| formula | space group | functional | result |
|---|---|---|---|
| WMoSn | I4/mmm | DFT (r2SCAN) | permittivity at 633 nm (ε1) 28; permittivity at 633 nm (ε2) 34 |
| Cu3AgPO2 | P-1 | r²SCAN+rVV10 | magnetic moment 0.0 μB per atom |